Simulation summary

Within r2SCAN meta-GGA, tetragonal BaVC (space group P4mm) (remark: the magnetic order is undecided) is found to have a net moment of 0.13 μB/formula unit.

monoclinic iron(III) oxyfluoride (FeOF) (space group P2$_1$/c) was studied in r²SCAN+U, where its net moment equals 0.00 μB/formula unit.